Compound & Space group & Theory & Remark & Result \\
\hline
beta-zinc orthoarsenite & - & r2SCAN & - & cell volume (44 atoms) 678.0 Å³ \\
moissanite-6H (silicon carbide) & - & r2SCAN & - & cell volume 124.7 Å³; number of formula units Z 6 \\
gold monoselenide (AuSe) & No. 15 & r2SCAN & - & cell volume (Z = 4) 182.7 Å³ \\
SmRh$_{2}$Ge$_{2}$ & No. 139 & PBEsol & - & cell volume 177.3 Å³; number of formula units Z 2; volume per atom 17.73 Å³ \\
MnTeF & No. 156 & rVV10 & not the ground state & cell volume 61.19 Å³; number of atoms in the cell 3 \\
4H-silver & - & PET-MAD-S 1.6 (machine-learned potential) & - & cell volume 69.84 Å³; number of atoms in the cell 4 \\
YCoTeSe & No. 156 & LDA & - & cell volume 78.29 Å³; number of atoms in the cell 4 \\
InGa$_{2}$AlSb$_{4}$ & No. 160 & PET-MAD-S 1.6 (machine-learned potential) & - & cell volume (hexagonal axes) 733.2 Å³; number of formula units Z 3 \\
AgCuInAlTe4 & I-4 & HSE06+D3 & - & cell volume 465.6 Å³; number of formula units Z 2 \\
CsCl-type nickel monoaluminide & - & LAK & - & cell volume 24.21 Å³; number of atoms in the cell 2 \\
MgCdZn2S4 & P3m1 & MACE-MPA-0 (machine-learned potential) & - & cell volume 179.3 Å³; number of formula units Z 1; volume per atom 22.42 Å³ \\
MgSn$_{4}$SeTe$_{4}$ & No. 107 & HISS & - & cell volume (20 atoms) 602.5 Å³ \\
BaRu$_{2}$ & No. 191 & r2SCAN & - & cell volume 77.31 Å³; number of formula units Z 1; volume per atom 25.77 Å³ \\
zinc indium selenide (ZnIn$_{2}$Se$_{4}$) & No. 40 & PBEsol & - & cell volume (28 atoms) 743.6 Å³ \\
InPaF6 & R-3 & r2SCAN & - & cell volume (hexagonal axes) 413.8 Å³; number of atoms in the cell 24; volume per atom 17.24 Å³ \\
LaYNb$_{2}$O$_{8}$ & No. 82 & PBEsol & - & cell volume 310.7 Å³; number of atoms in the cell 24; volume per atom 12.94 Å³ \\
ordered BaCaZn$_{0.5}$Cd$_{0.5}$ & No. 6 & PET-OMAD-S (machine-learned potential) & - & cell volume (6 atoms) 227.3 Å³ \\
cadmium selenide (CdSe) & No. 87 & CAM-B3LYP & - & cell volume (16 atoms) 553.5 Å³; volume per atom 34.60 Å³ \\
SrCaSbI & No. 160 & r2SCAN & - & cell volume (hexagonal axes, 12 atoms) 452.4 Å³ \\
CsTaO$_{2}$Br$_{2}$ & No. 189 & r2SCAN+rVV10 & - & cell volume (Z = 3) 446.2 Å³; volume per atom 24.79 Å³ \\
MgCo$_{3}$O$_{4}$ & No. 8 & PBE & - & cell volume (16 atoms) 190.6 Å³ \\
La$_{2}$YScSb$_{4}$ & No. 10 & r2SCAN+rVV10 & - & cell volume 247.8 Å³; number of atoms in the cell 8 \\
Ca$_{2}$Sr$_{6}$NiPd & No. 38 & MACE-MPA-0 (machine-learned potential) & - & cell volume (20 atoms) 867.9 Å³ \\
CrAu5 & Pm & HSE06 & - & cell volume (Z = 1) 104.2 Å³ \\
K4TiSiP4 & I222 & r2SCAN & - & cell volume (20 atoms) 554.0 Å³ \\
ordered AgZnIn$_{0.5}$Ga$_{0.5}$S$_{3}$ & No. 1 & LDA & - & cell volume 247.7 Å³; number of atoms in the cell 12; volume per atom 20.64 Å³ \\
rhombohedral rubidium germanium iodide & - & r2SCAN & - & cell volume (hexagonal axes, Z = 3) 649.6 Å³ \\
CaF2 & Pnma & HSE06 & - & cell volume 150.8 Å³; number of formula units Z 4 \\
NaBiS2 & R-3m & r2SCAN & - & cell volume (hexagonal axes, Z = 3) 286.8 Å³ \\
dicalcium nitride (Ca$_{2}$N) & No. 166 & PBEsol & - & cell volume (hexagonal axes) 208.7 Å³; number of atoms in the cell 9 \\
CsRbHg$_{3}$Sn$_{2}$S$_{8}$ & No. 1 & MACE-MPA-0 (machine-learned potential) & doubtful: it relaxed to a cell whose proportions differ from the given one's by over 8% & cell volume (Z = 1) 498.2 Å³ \\
La$_{5}$In & No. 123 & SevenNet-0 (machine-learned potential) & doubtful: it relaxed to a cell whose proportions differ from the given one's by over 8% & cell volume (6 atoms) 211.8 Å³ \\